| compound | space group | case | theory | min. optical phonon freq. at Γ (imag. as negative) [1/cm] |
|---|---|---|---|---|
| NiAs-type BaO | P63/mmc | -2% biaxial strain in the (10-10) plane | vdW-DF2 | 79.06 |
| TiSi2-type titanium digermanide | - | (100) in-plane biaxial strain of +1% | LDA | 93.05 |
| Hf2Ti2Ru | R-3m | - | HSE06 | 121.8 |
| BeCd₄SeTe₄ | R3m, No. 160 | - | PBEsol | 21.99 |